Calculated properties

crystal; symmetry; method; result
Na3NdBi2S6; C2/m; r2SCAN shifted to the HSE06 gap; "refractive index n for 589 nm light polarised normal to (001) 2.69; refractive index n along [100] at λ = 589 nm 2.96; refractive index nb at 589 nm 2.96"
CaBe₂As₂; No. 164; r2SCAN shifted to the HSE06 gap; "refractive index for 589 nm light polarised normal to the c axis 3.25; refractive index along the c axis at 589 nm 3.50"
Ca₂Ta₂O₇; No. 63; r2SCAN shifted to the HSE06 gap; "refractive index n along [100] at λ = 589 nm 2.03; refractive index nb at 589 nm 2.02; refractive index along the c axis at 589 nm 2.05"
Ba3MnTa4O15; P4/mbm; r2SCAN+U shifted to the HSE06 gap; "refractive index for 589 nm light polarised normal to the c axis 2.24; refractive index along the c axis at 589 nm 2.39"